First-principles data

When monoclinic ordered GeS0.25Se0.75 (space group Pm) is calculated with rev-vdW-DF2, the cell volume V (8 atoms) is 182.6 Å³.
When orthorhombic TaRu2VO8 (space group Cmm2) is calculated with DFT-r2SCAN, the volume of the conventional unit cell (Z = 2) is 253.6 Å³.
When tetragonal GaZnN2 (space group P-4m2) is calculated with DFT-PBEsol, the unit cell volume is 45.96 Å³, the number of atoms in the cell is 4 and the volume per atom is 11.49 Å³.
We ran HSEsol on orthorhombic Al5Ru6Si (space group Cmmm) and found that its unit cell volume is 304.8 Å³, its number of atoms in the cell is 24 and its volume per atom is 12.70 Å³.
When monoclinic Mo2ZrO7 (space group P21/c) is calculated with r2SCAN+rVV10, the unit cell volume is 476.8 Å³ and the number of atoms in the cell is 40.
We ran DFT-PBEsol on trigonal PbInScCl6 (space group P312) and found that its unit cell volume is 275.9 Å³ and its number of atoms in the cell is 9.
We ran DFT-r2SCAN on orthorhombic MnWB2 (space group Amm2) and found that its conventional cell volume (Z = 2) is 76.48 Å³.
When tetragonal Pt9Sc2Y (space group P4/mmm) is calculated with DFT-r2SCAN, the unit-cell volume (12 atoms) is 194.8 Å³.